- GaAuY in Pnma: r2SCAN Ga 4p orbital occupancy per atom 2.6, EF-referenced center of mass of the occupied Ga 4p partial DOS -2.62 eV
- InCuRhSr in R3m: r2SCAN Sr 4d partial density of states at the Fermi level per eV per Sr atom 0.37, Rh 4d partial density of states at the Fermi level per eV per Rh atom 0.62, Cu 3d partial density of states at the Fermi level per eV per Cu atom 0.11, In 5s partial density of states at the Fermi level per eV per In atom 0.048, In 5p partial density of states at the Fermi level per eV per In atom 0.66
- CdMgSe2 in P-4m2: DD-RSH-CAM with spin-orbit coupling theoretical energy band gap 3.07 eV
- amorphous Si0.67P0.23Al0.1O2.065: r2SCAN+rVV10 (remark: a learned potential made the glass; the cells have voids; this method failed its lab check; its conductivities tend to be low) 600 K thermal conductivity by the Allen-Feldman (AF) method 1.04 W/(m K)
- Zn3Mg2SeS4 in I-4m2, lithium dopant on a zinc site (Li_Zn), site multiplicity 4, Wyckoff letter e, coordinates 0 0 0.41: r2SCAN with HSE06 band edges unpaired-spin count for q = +1 0.00, unpaired-spin count for q = 0 1, unpaired-spin count for q = -1 0.00
- Ga2Y6SeS11 in Cm: PBEsol (remark: doubtful) me* 0.57 mₑ
- TaAg2KSe4 in Ama2: r2SCAN+rVV10 shifted to the HSE06 gap refractive index at 589 nm for light polarized along a 2.57, refractive index along the b axis at 589 nm 2.65, n (E ∥ c, λ = 589 nm) 2.62
- Ca2GeAs2 in P2_1/c: r2SCAN shortest Ge–As distance 2.38 Å, shortest Ca–As distance 2.93 Å